DFT results

According to r2SCAN+rVV10, La<sub>4</sub>P<sub>3</sub>S (Cmmm) has an unscreened free-carrier plasma energy ħω_p of 3.42 eV, a lowest-energy plasmon of 1.09 eV, a transparency window width above the plasmon energy of 0.37 eV, an α<sub>s</sub> (opaque sample) of 67 %, a daylight transmission at 10 nm thickness of 52 % and a bandwidth of hyperbolic dispersion of 0.00 eV.

According to DFT-r2SCAN, AgSbF<sub>6</sub> (Ia-3) has an average Bader volume of Ag of 20.5 Å^3, an average Bader volume of Sb of 8.2 Å^3 and an average Bader volume of F of 14.3 Å^3.

According to DFT-r2SCAN, ordered ScMg<sub>2.5</sub>Zn<sub>0.5</sub> (Amm2) has an Im ε<sub>inter</sub> at ħω = 0.5 eV of 70, an Im ε<sub>inter</sub> at ħω = 0.75 eV of 46, an Im ε<sub>inter</sub> at ħω = 1 eV of 32, an Im ε<sub>inter</sub> at ħω = 1.25 eV of 25, an Im ε<sub>inter</sub> at ħω = 1.5 eV of 25 and an Im ε<sub>inter</sub> at ħω = 2 eV of 17.

According to DFT-r2SCAN, In<sub>2</sub>Zr (Cmmm) has an Im ε<sub>inter</sub> at ħω = 0.5 eV of 43, an Im ε<sub>inter</sub> at ħω = 0.75 eV of 32, an Im ε<sub>inter</sub> at ħω = 1 eV of 34, an Im ε<sub>inter</sub> at ħω = 1.25 eV of 27, an Im ε<sub>inter</sub> at ħω = 1.5 eV of 25 and an Im ε<sub>inter</sub> at ħω = 2 eV of 25.

According to r2SCAN with HSE06 band edges, interstitial Pb in tetragonal PbTiO3 (P4mm) (in the growth that favours it most) (remark: further charges may be stable) has a defect formation energy E^f for a mid-gap Fermi level of 4.78 eV.

At the DFT-r2SCAN level, Cs<sub>2</sub>NaFeC<sub>6</sub>N<sub>6</sub> (P2<sub>1</sub>/c) shows a number of electrons in occupied 2p states per N atom of 3.6 and a nitrogen 2p band centre (filled states only, valence band top at zero) of -2.74 eV.

According to r2SCAN with HSE06 band edges, F<sub>O</sub> in α-V<sub>2</sub>Mg<sub>2</sub>O<sub>7</sub> (site 4e at 0.32 0.63 0.65) (remark: further charges may be stable) has a (0/+1) CTL above the VBM of 2.74 eV and a donor ionization energy (0/+1) of 2.05 eV.

According to DFT-r2SCAN, CuAuCs<sub>4</sub>As<sub>2</sub> (C2/m) (-0.75% uniaxial strain along [100]) has a softest optical mode frequency at q = 0 (negative if unstable) of 33.79 1/cm, an average high-frequency dielectric constant of 6.314 and an isotropically averaged refractive index n(λ → ∞) of 2.513.

According to DFT-r2SCAN, gugiaite (BeCa<sub>2</sub>Si<sub>2</sub>O<sub>7</sub>) has a maximum longitudinal piezoelectric stress coefficient of 0.43 C m⁻², a maximum longitudinal piezoelectric strain coefficient of 4.1 pC/N, a maximum shear piezoelectric coefficient d of 10.0 pC/N, an abs(d<sub>h</sub>) of 0.0 pC/N, an effective g<sub>33</sub> along the optimum direction of 53.7 mV m/N and a maximum thickness-mode electromechanical coupling coefficient k_t² of 1.2 %.

According to PET-MAD-S 1.6 (machine-learned potential), ordered Zn<sub>0.5</sub>Cd<sub>0.5</sub>Se<sub>0.25</sub>Te<sub>0.75</sub> (Amm2) has a formation enthalpy of -0.62 eV/atom.

According to DFT-r2SCAN, CsH<sub>2</sub> (C2/m) has a hull distance of 16 meV/atom, a cohesive energy E<sub>c</sub> of 1.94 eV/atom and a ρ of 2.89 g/cm^3.

According to r2SCAN+rVV10, Ce<sub>2</sub>SiCl<sub>2</sub> (R-3m) has a number of electrons in occupied 3p states per Cl atom of 5.4 and a chlorine 3p band centre (filled states only, valence band top at zero) of -5.04 eV.

At the DFT-r2SCAN level, Zn<sub>4</sub>Cu<sub>3</sub>Pt (Pmma) shows a L* (CIELAB colour) of 88, a color coordinate a* of 0.00, a CIELAB yellow-blue coordinate b* of 16 and a chroma (C*<sub>ab</sub>) of 16.

According to DFT-HSE06, LiAg2PuO4 (P2/m) has a calculated minimum vertical gap between the valence and conduction bands of 2.54 eV.

At the DFT-r2SCAN level, DyNiGa4 (Cmcm) shows a bulk elastic modulus of 100 GPa.

According to DFT-PBEsol, the (10-10) surface of Au<sub>3</sub>Co<sub>2</sub>Ti<sub>3</sub> (P-62m) (5.9 Å film) has a work function Φ of 4.04 eV.

According to PBEsol+DMFT, Ti<sub>2</sub>Hf (P-6m2) has a maximum dynamically screened moment of a d shell in the paramagnetic state of 0.185 μB, a largest equal-time local magnetic moment of any d shell of 1.677 μB and a quasiparticle mass renormalisation of 1.167.

According to r2SCAN+rVV10, the (010) surface of Tl3PS4 (Pnma) (ending in Tl over S) has a surface energy σ of 0.24 J/m².

At the r2SCAN+rVV10 level, B4C (Cm) shows an average volume per atom of 7.2 Å3/atom.

According to DFT-r2SCAN, the (510) surface of monoclinic CoGe (C2/m) (ending in Ge over Ge and 4 Co) has a vertical relaxation of surface germanium (negative towards the centre of the slab) of -0.09 Å.

According to r2SCAN+rVV10, BaS<sub>2</sub>H<sub>2</sub> (P-3m1) has a CBM effective mass of 0.66 m0.

According to DFT-r2SCAN, Al<sub>2</sub>BN<sub>3</sub> (Pm) has a ρ of 2.97 g/cm^3, an E<sub>hull</sub> (compound itself excluded from the hull) of 267 meV/atom and a cohesive energy E<sub>c</sub> of 5.90 eV/atom.

At the DFT-HSE06 level, C6H10N20O6 (P-1) shows a calculated energy gap of 2.71 eV.

At the r2SCAN+rVV10 with HSE06 band edges level, P63mc CuI(10-10) on Pm-3m BaSnO3(100) shows a VBO (CuI relative to BaSnO<sub>3</sub>) of 1.93 eV and a CBO (CuI relative to BaSnO<sub>3</sub>) of 1.93 eV.